Task: give the experimental result for CsCl (CsCl type, Pm-3m, Z = 1).
Answer: conventional cell volume 69.43 Å³

Task: give the experimental result for Nb (bcc, Im-3m, 2 atoms per cell).
Answer: conventional cell volume 35.77 Å³